Computed values

Q: What does r2SCAN+rVV10 with HSE06 band edges give for TiN(001) on LiYF4(112)?
A: The n-type Schottky barrier is 2.75 eV.

Q: What does r2SCAN+rVV10 with HSE06 band edges give for Os(0001) on polar orthorhombic hafnia-type HfO2(100)?
A: The n-type Schottky barrier is 2.56 eV.

Task: estimate the r2SCAN+rVV10 with HSE06 band edges result for Nb2GaC(10-10) (P63/mmc)/PtO2(010) (Pnnm) (remark: this method failed a lab check: a barrier's change between two metals on one substrate).
Answer: n-type Schottky barrier 0.804 eV and p-type Schottky barrier 1.31 eV

Q: What does r2SCAN+rVV10 with HSE06 band edges give for Nb3Si(100) (P42/n)/SrO(100) (Fm-3m) (remark: this method failed a lab check: a barrier's change between two metals on one substrate)?
A: The n-type Schottky barrier is 1.18 eV and the p-type Schottky barrier is 3.59 eV.

Task: estimate the r2SCAN with HSE06 band edges result for SiGe(110) contacted by Pd2Si.
Answer: n-type Schottky barrier 0.762 eV and p-type Schottky barrier 0.273 eV

Task: estimate the r2SCAN+rVV10 with HSE06 band edges result for IrO2(100) (P42/mnm)/TiO2(101) (I41/amd) (remark: this method failed a lab check: a barrier's change between two metals on one substrate).
Answer: n-type Schottky barrier 0.72 eV and p-type Schottky barrier 2.87 eV

Task: estimate the r2SCAN with HSE06 band edges result for diamond(111) contacted by TiB2 (remark: this method failed its lab check).
Answer: n-type Schottky barrier 3.88 eV and p-type Schottky barrier 1.41 eV

Task: estimate the r2SCAN with HSE06 band edges result for AlN(0001) contacted by PtGe2 (remark: this method failed its lab check).
Answer: n-type Schottky barrier 2.77 eV and p-type Schottky barrier 2.84 eV

Task: estimate the r2SCAN+rVV10 with HSE06 band edges result for Au(111) (Fm-3m)/BaSe3(100) (P-421m) (remark: this method failed a lab check: a barrier's change between two metals on one substrate).
Answer: n-type Schottky barrier 0.729 eV and p-type Schottky barrier 1.13 eV

Task: estimate the r2SCAN with hybrid band edges result for amorphous Si0.7Mg0.3O1.7 on 4H-SiC (remark: a learned potential made the glass; this method failed a lab check: barrier for electrons).
Answer: electron barrier from 4H-SiC into Si0.7Mg0.3O1.7 2.316 eV

Q: What does r2SCAN+rVV10 with HSE06 band edges give for Cr2AlC(0001) (P63/mmc)/SnF4(001) (I4/mmm) (remark: this method failed a lab check: a barrier's change between two metals on one substrate)?
A: The n-type Schottky barrier is 0.0603 eV and the p-type Schottky barrier is 5.48 eV.

Task: estimate the r2SCAN with HSE06 band edges result for c-BN(110) contacted by BeCu (remark: this method failed its lab check).
Answer: n-type Schottky barrier 2.87 eV and p-type Schottky barrier 2.92 eV